DFT results

r2SCAN+DMFT at 600 K with a fixed double counting gives CoRhGe in Pnma (double counting: fixed, bands: r2scan, kelvin: 600) a spectral weight on magnetic ions normalised to the total at the poorer edge of the DMFT energy gap, assigned 0 if there is no gap or a broad band sets it of 0.00 % and an electronic heat capacity coefficient by DMFT of 10.5 mJ/(mol K²).
PBEsol+DMFT gives Hf5Mn4Cu in #123 (+2.4% uniaxial strain along [110], other dimensions held) a Sommerfeld coefficient γ of 45.72 mJ/(mol K²).
DFT-r2SCAN predicts that MgZr5Al3 in P63/mcm has an energy above the hull (EAH) of 16 meV atom⁻¹, a crystal binding energy relative to isolated atoms of 4.94 eV atom⁻¹, a Fermi-level density of states of 0.76 per eV per atom, an unrenormalized Sommerfeld coefficient γ_0 of 16.20 mJ/(mol K²) and a calculated density of 5.12 g cm⁻³.
DFT-r2SCAN gives Sc4TaFe19P12 in #6 an energy above the hull (EAH) of 0.0 meV atom⁻¹, a crystal binding energy relative to isolated atoms of 4.90 eV atom⁻¹, a Fermi-level density of states of 0.41 per eV per atom, an unrenormalized Sommerfeld coefficient γ_0 of 34.9 mJ/(mol K²), a calculated density of 6.65 g cm⁻³ and a ΔH_f (incl. SOC) of -0.639 eV atom⁻¹.
DFT-r2SCAN gives MgRuAl in #107 an energy above the hull (EAH) of 106 meV atom⁻¹, a crystal binding energy relative to isolated atoms of 4.24 eV atom⁻¹, a Fermi-level density of states of 0.36 per eV per atom, an unrenormalized Sommerfeld coefficient γ_0 of 2.55 mJ/(mol K²) and a calculated density of 5.48 g cm⁻³.
DFT-r2SCAN predicts that CaIr4Sn6 in #121 has an energy above the hull (EAH) of 0.0 meV atom⁻¹, a crystal binding energy relative to isolated atoms of 5.01 eV atom⁻¹, a Fermi-level density of states of 0.19 per eV per atom, an unrenormalized Sommerfeld coefficient γ_0 of 5.0 mJ/(mol K²), a calculated density of 10.68 g cm⁻³ and a ΔH_f (incl. SOC) of -0.434 eV atom⁻¹.
r2SCAN+rVV10 gives Ca2In3Bi3 in #47 an energy above the hull (EAH) of 61 meV atom⁻¹, a crystal binding energy relative to isolated atoms of 2.95 eV atom⁻¹, a Fermi-level density of states of 0.41 per eV per atom, an unrenormalized Sommerfeld coefficient γ_0 of 7.76 mJ/(mol K²), a calculated density of 7.74 g cm⁻³ and a ΔH_f (incl. SOC) of -0.451 eV atom⁻¹.
DFT-r2SCAN predicts that Y2Fe17N3 in #194 has an energy above the hull (EAH) of 114 meV atom⁻¹, a crystal binding energy relative to isolated atoms of 4.90 eV atom⁻¹, a Fermi-level density of states of 0.41 per eV per atom, an unrenormalized Sommerfeld coefficient γ_0 of 21.3 mJ/(mol K²) and a calculated density of 7.09 g cm⁻³.
r2SCAN+rVV10 predicts that a-Si0.606C0.394:H (6 at.% H, 2.329 g/cm3) (remark: a learned potential made the glass) has a vibrational entropy at 300 K of 1.52 k_B per atom and a zero-point vibrational energy of 95.9 meV atom⁻¹.
PBEsol+DMFT predicts that Hf3NbAl2C2 in #156 has a Sommerfeld coefficient γ of 6.152 mJ/(mol K²).
PBEsol+DMFT at 600 K with a fixed double counting predicts that ScNi5 in #191 has a spectral weight on magnetic ions normalised to the total at the poorer edge of the DMFT energy gap, assigned 0 if there is no gap or a broad band sets it of 0.00 % and an electronic heat capacity coefficient by DMFT of 35.4 mJ/(mol K²).
DFT-r2SCAN gives Pt2Al3:Sb (1 Sb_Al per 12 Al sites) (remark: it fails the test of stability) a relative formation volume of -0.434 %, an enthalpy of formation of -0.971 eV/atom and a formation energy relative to competing phases of 0.073 eV/atom.